AgScHfSe2S2 in P4122, (110) surface, slab: large
functional: the study of adsorption in HSE06+D4 (starting from r²SCAN's structures)
NH3 adsorption energy (HSE06+D4): -1.33 eV